zinc-blende GaAs in F-43m, Si on As's site next to a vacancy of Ga by HSE06 (remark: Si_As–v_Ga(0) can rearrange into a lower defect; Si_As–v_Ga can rearrange into a lower defect) => metastable acceptor ionization energy (0/-1) 0.66 eV, metastable (0/-1) defect level below the bottom of the conduction band 0.69 eV
Pt4La2P3 in I-4m2, #119 by r²SCAN => optical reflectivity R at 450 nm 45 %, optical reflectivity R at 550 nm 39 %, optical reflectivity R at 633 nm 45 %, optical reflectivity R at 650 nm 47 %
BaCu2Se2 in I4/mmm by r²SCAN => lowest Γ-point phonon frequency excluding acoustic modes (imaginary reported as negative) 44.93 cm⁻¹
Sr5Si7 in P-62m, #189 by r²SCAN => average interband ε₂ between 800 and 2500 nm 14
MgAu2F8 in P21/c, (001) surface, ending in F over F and Au, from the bulk band edges by HSE06 => valence band maximum below the vacuum level 10.5 eV
ordered K0.25Na0.75H in I4/mmm, #139 by r²SCAN => occupation n_3p per K atom 6.0, occupied K 3p band centre relative to the VBM -12.44 eV, occupation n_1s per H atom 1.6, occupied H 1s band centre relative to the VBM -0.74 eV
ordered AgIn0.5Ga0.5O2 in P-3m1, #164, missing In atom by HSE06 => (-1/-2) defect level above the top of the valence band 0.71 eV, (-1/-2) defect level below the bottom of the conduction band 1.04 eV, (-2/-3) defect level above the top of the valence band 1.10 eV, (-2/-3) defect level below the bottom of the conduction band 0.65 eV
In5Ni2Zr2Hf2 in P2/m, #10 by r²SCAN => average interband ε₂ between 800 and 2500 nm 35
Zn6PdNi in P4/mmm, #123 by r²SCAN => ρ × λ (worst axis) 8.10 ×10⁻¹⁶ Ω m²
As2Te2Se in R-3m, #166, holes in the valence band by r2SCAN + SOC (remark: The undoped crystal's own electrons and holes change the coefficient by 10 μV/K or more up to 10¹⁸ per cm³ at 600 K and up to 10¹⁹ at 900 K, and the second set's often at heavier doping and lower temperature too. Those values, of which some even have their sign reversed, hang on the gap, and on giving electrons and holes the same relaxation time. r2SCAN usually makes a gap too narrow. HSE06 gives these bands a gap of 0.61 eV) => peak τ-scaled power factor σS²/τ at 300 K 22 ×10¹⁰ W/(m K² s), peak τ-scaled power factor σS²/τ at 600 K 60 ×10¹⁰ W/(m K² s)
In2Rh in Cmc2_1, #36, uniaxial strain ∥ [001]: +3% by PBEsol => lowest Γ-point phonon frequency excluding acoustic modes (imaginary reported as negative) 28.52 cm⁻¹
BaPd2In2Ga in P4/mmm by r²SCAN => density of states at the Fermi level 0.37 per eV per atom